Calculated properties

We ran r²SCAN on La4NAsSb2 (P2/m) and found that its lowest zone-centre optic mode frequency (negative when imaginary) is -164.3 cm-1.
When Mg2SnGe2O8 (C2/m) is calculated with r²SCAN+D3(BJ)-ATM, the directionally averaged hole effective mass (harmonic mean) is 2.907 m₀.
When a 2D sheet of thallium gold oxide (TlAu3O6) (No. 12) (thickness of 2 layers) is calculated with HSE06+D3, the cleaving energy is 0.46 J m-2.
We ran r²SCAN on maldonite (Au2Bi) and found that its shear modulus G is 23 GPa and its Young modulus is 66 GPa.
We ran r²SCAN with HSE06 band edges on Ge on Zn's site in kesterite Ag2ZnGeS4 (I-4) (remark: further charges may be stable) and found that its 0–0 transition energy for electron capture starting from charge state +2 is 1.12 eV, its relaxation energy E_rel (electron capture, initial charge +2) is 0.53 eV, its ⟨ħω⟩ (e⁻ capture, initial q = +2) is 29 meV, its Huang–Rhys factor S (lower bound, electron capture, q = +2) is 18.5, its classical barrier for nonradiative electron capture in the +2 charge state is 0.16 eV and its vertical emission energy for radiative electron capture by the +2 state is 0.58 eV.
When CaZrIrAl (F-43m) is calculated with PBEsol (remark: doubtful), the static relative permittivity is 40.5.
When Ba6Pd2HBr3 (No. 12) is calculated with r²SCAN+rVV10, the principal EFG component Vzz at the H site is -0.03 ×10²¹ V/m².
We ran r²SCAN on In8GaBi2 (C2/m) and found that its mean In Bader volume is 27.4 Å3, its mean Ga Bader volume is 21.7 Å3 and its mean Bi Bader volume is 34.3 Å3.